strontium tin oxide (Sr2SnO4) (space group No. 64); rigid-ion Morse (force field) (remark: doubtful); volume of the unit cell: 420.7 Å³; number of formula units Z: 4
Ti-Cu compound TiCu2 (space group No. 191); r2SCAN; volume of the unit cell: 38.95 Å³; number of atoms in the cell: 3